DFT results

[DFT (r2SCAN)] YZnAl₃ (I4mm, tetragonal): ΔE_hull = 33 meV atom⁻¹, cohesive energy Ec = 3.66 eV per atom, Fermi-level density of states = 0.32 per eV per atom, bare electronic specific heat coefficient γ = 3.75 mJ/(mol K²), mass density = 4.16 g/cm³
[r2SCAN+rVV10] CuInZrTe₂Se (Cmcm, orthorhombic): ΔE_hull = 61 meV atom⁻¹, cohesive energy Ec = 4.15 eV per atom, Fermi-level density of states = 0.009 per eV per atom, bare electronic specific heat coefficient γ = 0.12 mJ/(mol K²), mass density = 6.63 g/cm³, formation energy per atom including spin-orbit coupling = -0.735 eV per atom
[DFT (r2SCAN)] Ca₅RhAu₄ (P4/mmm, tetragonal): ΔE_hull = 48 meV atom⁻¹, cohesive energy Ec = 3.67 eV per atom, Fermi-level density of states = 0.55 per eV per atom, bare electronic specific heat coefficient γ = 13.0 mJ/(mol K²), mass density = 8.00 g/cm³, formation energy per atom including spin-orbit coupling = -0.720 eV per atom
[r2SCAN+U] NaCu₂SnF₈ (Cmmm, orthorhombic): ΔE_hull = 86 meV atom⁻¹, Fermi-level density of states = 0.32 per eV per atom, bare electronic specific heat coefficient γ = 9.0 mJ/(mol K²), mass density = 4.39 g/cm³, formation energy per atom including spin-orbit coupling = -2.292 eV per atom
[DFT (r2SCAN)] Ca₂TlN (Cmcm, orthorhombic): ΔE_hull = 0.0 meV atom⁻¹, cohesive energy Ec = 3.56 eV per atom, Fermi-level density of states = 0.30 per eV per atom, bare electronic specific heat coefficient γ = 2.80 mJ/(mol K²), mass density = 5.59 g/cm³, formation energy per atom including spin-orbit coupling = -0.825 eV per atom
[r2SCAN+rVV10] Pu₂SbTe (P4/mmm, tetragonal): ΔE_hull = 0.0 meV atom⁻¹, cohesive energy Ec = 4.42 eV per atom, Fermi-level density of states = 1.46 per eV per atom, bare electronic specific heat coefficient γ = 13.76 mJ/(mol K²), mass density = 9.76 g/cm³, formation energy per atom including spin-orbit coupling = -1.190 eV per atom
[DFT (r2SCAN)] PdTi₄Se₈ (R3̄m, rhombohedral): ΔE_hull = 76 meV atom⁻¹, cohesive energy Ec = 4.44 eV per atom, Fermi-level density of states = 0.44 per eV per atom, bare electronic specific heat coefficient γ = 13.4 mJ/(mol K²), mass density = 5.35 g/cm³
[DFT (r2SCAN)] SrCa₂AlO (P4/mmm, tetragonal): ΔE_hull = 59 meV atom⁻¹, cohesive energy Ec = 3.82 eV per atom, Fermi-level density of states = 0.52 per eV per atom, bare electronic specific heat coefficient γ = 6.15 mJ/(mol K²), mass density = 2.89 g/cm³
[DFT (r2SCAN)] Ag₃Au₆Al (P2₁/m, monoclinic): ΔE_hull = 14 meV atom⁻¹, cohesive energy Ec = 3.41 eV per atom, Fermi-level density of states = 0.28 per eV per atom, bare electronic specific heat coefficient γ = 6.5 mJ/(mol K²), mass density = 14.81 g/cm³, formation energy per atom including spin-orbit coupling = -0.139 eV per atom
[DFT (r2SCAN)] Ba8Ni3Si43 (R32): ΔE_hull = 11 meV atom⁻¹, cohesive energy Ec = 4.53 eV per atom, Fermi-level density of states = 0.21 per eV per atom, bare electronic specific heat coefficient γ = 27.0 mJ/(mol K²), mass density = 3.76 g/cm³
[DFT (r2SCAN)] RhHf₃S₆ (R3̄, rhombohedral): ΔE_hull = 85 meV atom⁻¹, cohesive energy Ec = 5.77 eV per atom, Fermi-level density of states = 0.32 per eV per atom, bare electronic specific heat coefficient γ = 7.5 mJ/(mol K²), mass density = 7.03 g/cm³, formation energy per atom including spin-orbit coupling = -1.537 eV per atom
[DFT (r2SCAN)] Gd3PdAl3Ge2 (P-62m): ΔE_hull = 0.0 meV atom⁻¹, cohesive energy Ec = 4.69 eV per atom, Fermi-level density of states = 0.37 per eV per atom, bare electronic specific heat coefficient γ = 7.74 mJ/(mol K²), mass density = 7.32 g/cm³